Simulation summary

With r²SCAN, we obtain for Ca2YCu2Si2Se in R-3m a net magnetic moment of 0.00 μB per formula unit.
Calculations on D03 PrMg₃ with r2SCAN+rVV10 (remark: 4f moments left out) yield a total spin moment of 0.00 μB/formula unit.
With r²SCAN, we obtain for niobium molybdenum oxide (Nb₂Mo₂O₁₁) in P1̄, no. 2 a net magnetic moment of 0.00 μB/formula unit.
With r²SCAN, we obtain for beta-MoB in Cmcm a magnetic moment of 0.00 μB per formula unit.
With r²SCAN, we obtain for CoGeN₂ in Pna2₁, no. 33 a magnetic moment per formula unit of 0.00 μB.
Calculations on bismuth indium selenide (Bi₂InSe₄) in R3̄m, no. 166 with optB88-vdW yield a net magnetic moment of 0.00 μB/formula unit.
With HSE, we obtain for CuSnGeO₅ in C2/c, no. 15 (remark: another spin order may be lower) a total magnetic moment of 1.00 μB per formula unit.
With r2SCAN+D4, we obtain for alpha-TiNBr a magnetic moment of 0.00 μB per formula unit.
Calculations on barium lanthanum tantalum oxide (Ba₂LaTaO₆) in C2/m, no. 12 with GGA-PBE yield a magnetic moment per formula unit of 0.00 μB.
Calculations on cobalt aluminum boride (Co₂AlB₂) in Cmmm, no. 65 with GGA-PBE yield a magnetic moment of 0.38 μB per formula unit.
With r²SCAN, we obtain for 6H-perovskite Ba₃BiIr₂O₉ a magnetic moment per formula unit of 0.00 μB.
With r2SCAN0, we obtain for rock-salt TiN in Fm3̄m, no. 225 (remark: in its own antiferromagnetic order) a net magnetic moment of 0.00 μB per formula unit.